Computed values

crystal; symmetry; theory; result
Y2CuZn5; Cmcm; r²SCAN; "unscreened Drude plasma energy 3.85 eV; lowest unscreened intraband plasma energy over electric-field directions 2.75 eV; lowest plasmon energy ħω_pl 12.83 eV; LSPR quality factor −ε′/ε″ (λ = 633 nm) 0.99; solar absorptance α_s (opaque) 31 %; daylight transmittance of a 10 nm film 37 %"
ordered ZnTe0.5S0.5; R3m; strained cells' stresses (r2SCAN+rVV10); longitudinal modulus used as AMSET input 101 GPa
Cu3(P2O7)2; P21/c; HSE; computed E_gap 0.28 eV
BaAgAuSnSe4; C2; r2SCAN+rVV10; "electron DOS mass m_de 0.38 m₀; effective density of states at the conduction band edge at room temperature 5.9e+18 per cm³; energy of the next conduction band above the lowest one 1.40 eV; valence-band hole effective mass 0.38 m₀; valence-band density-of-states effective mass 0.43 m₀; effective density of states in the valence band at room temperature 7e+18 per cm³"